DFT results

Formula	Symmetry	Functional	Average linear CTE at 100 K [×10⁻⁶ K⁻¹]	Average linear CTE at 200 K [×10⁻⁶ K⁻¹]	Average linear CTE at 300 K [×10⁻⁶ K⁻¹]	Average linear CTE at 400 K [×10⁻⁶ K⁻¹]	Average linear CTE at 500 K [×10⁻⁶ K⁻¹]	Average linear CTE at 700 K [×10⁻⁶ K⁻¹]
ZnMgSi₂P₄	I4̄	r²SCAN	0.9	3.5	4.8	5.4	5.8	6.1